DFT results

compound & space group & method & bulk modulus [GPa] \\
\hline
sodium copper oxide (Na$_4$CuO$_3$) & Cc & r2SCAN+U & 52 \\